Calculations on Sc2AlN3 [I4/mmm, No. 139] with PET-OMAD-S (machine-learned potential) yield a heat of formation of -1.75 eV per atom. Calculations on PbGe2S3 [Ama2, No. 40] with vdW-DF3-opt2 yield a heat of formation of -0.40 eV per atom. With r2SCAN, we obtain for FeCoOsSi [F-43m] a heat of formation of -0.28 eV per atom. Calculations on SrAg2Ta2O7 [I4/mmm, No. 139] with r2SCAN+rVV10 yield a heat of formation of -2.48 eV per atom. Calculations on UOsIrBe2 [P4/nmm] with r2SCAN yield a heat of formation of -0.38 eV per atom. Calculations on YMnSbO [P4/nmm, No. 129] with r2SCAN+rVV10 yield a heat of formation of -1.97 eV per atom. Calculations on FeSiN2 [Cc] with r2SCAN yield a heat of formation of -0.73 eV per atom. Calculations on ordered CsSn0.5Ge0.5Br3 [P2_1/m, No. 11] with r2SCAN+rVV10 yield a heat of formation of -1.28 eV per atom.